CsPaIrO6 in Imma / DFT (r2SCAN) / sizes of spin moments (with spin-orbit coupling, Ir) 0.87 μB / net spin moment (with spin-orbit coupling) 0.08 μB per formula unit
Fe14CoIr in Cmmm, orthorhombic / DFT (r2SCAN) / sizes of spin moments (with spin-orbit coupling, Co) 1.96 μB / sizes of spin moments (with spin-orbit coupling, Ir) 0.67 μB / net spin moment (with spin-orbit coupling) 40.24 μB per formula unit
Fe2PaVO8 in I-4m2, tetragonal / r2SCAN+U / sizes of spin moments (with spin-orbit coupling, Fe) 3.71 μB
CuZnCr4Te8 in F-43m, cubic / r2SCAN+rVV10 / sizes of spin moments (with spin-orbit coupling, Cr) 3.11 μB / net spin moment (with spin-orbit coupling) 11.72 μB per formula unit
MgOs2O6 in P4_2/mnm, tetragonal / DFT (r2SCAN) / sizes of spin moments (with spin-orbit coupling, Os) 0.97 μB
Ga2SbS4 in I4/m / r2SCAN+rVV10 / sizes of spin moments (with spin-orbit coupling, Sb) 0.35 μB
TlAgFeBr4 in I-4 / r2SCAN+U+rVV10 / sizes of spin moments (with spin-orbit coupling, Fe) 3.59 μB / net spin moment (with spin-orbit coupling) 4.00 μB per formula unit
Mn2Am2O7 in Fd-3m, cubic / r2SCAN+U / sizes of spin moments (with spin-orbit coupling, Mn) 3.21 μB / sizes of spin moments (with spin-orbit coupling, Am) 4.83 μB / net spin moment (with spin-orbit coupling) 17.68 μB per formula unit